Task: estimate the r²SCAN+rVV10 result for TiMoN2 (I41/amd) (on the lattice of TiNbN2).
Answer: electronic density of states near the Fermi level (within about 0.2 eV) 0.625 states/eV per atom

Task: estimate the HSE06 result for ZnNpF6 (Fm-3m).
Answer: theoretical energy gap 4.22 eV

Q: What does r²SCAN+rVV10 give for a-Sb17Se83 (at.%)?
A: The harmonic lattice specific heat CV at 500 K is 0.285 kJ/(kg K) and the harmonic lattice specific heat CV at 600 K is 0.286 kJ/(kg K).

Q: What does HSE06 give for Bi2SnCdK2 (P3m1, No. 156)?
A: The elastic constant C44 is 0.72 GPa and the Voigt-Reuss-Hill Poisson ratio ν_VRH is 0.389.

Q: What does r²SCAN+rVV10 give for 99Ru Mössbauer spectroscopy of RuFrCl6 (R-3m, No. 166)?
A: The Ru isomer shift relative to Ru metal is -0.14 mm/s, the quadrupole coupling eQV_zz at the Ru site is -0.02 mm/s, the zz component of the Ru electric-field-gradient tensor in its principal axis system is -0.32 ×10²¹ V/m² and the η of the EFG at Ru is 0.30.

Task: estimate the r²SCAN result for ZnWTi2 (P4/mmm, No. 123).
Answer: optical reflectivity R at 450 nm 58 %, optical reflectivity R at 550 nm 57 %, optical reflectivity R at 633 nm 56 % and optical reflectivity R at 650 nm 56 %

Task: estimate the r²SCAN result for GaCo8Fe4Si3 (R-3m, No. 166).
Answer: bulk modulus K 228 GPa

Task: estimate the r²SCAN+U result for InFeAc2O6 (C2/m, No. 12).
Answer: magnitude of the Fe spin magnetic moment with spin-orbit coupling 4.00 μ_B

Q: What does r²SCAN give for the (1-10) surface of PbBiVO5 (P-1)?
A: The surface IP is 5.33 eV.

Task: estimate the r²SCAN+rVV10 result for HgNH2Cl (Pmma, No. 51) (calculated at 300 K).
Answer: lattice thermal conductivity (kL) 2.0 W/m-K, lattice thermal conductivity κ_pure of isotopically pure material 2.1 W/m-K, κL at 100 nm grain size 1.8 W/m-K, lattice thermal diffusivity 1.2 mm²/s and ρc_v 1.63 MJ/(m³ K)

Q: What does OFR2 give for PtVSe3Te (Cm, No. 8)?
A: The electronic density of states near the Fermi level (within about 0.2 eV) is 0.224 states/eV per atom, the spin polarisation of the electronic states near the Fermi level is 21.75 % and the maximum local spin moment is 1.216 μ_B.

Q: What does r²SCAN give for Al2Nb (Cmcm, No. 63)?
A: The average volume per atom is 16.3 Å³ per atom.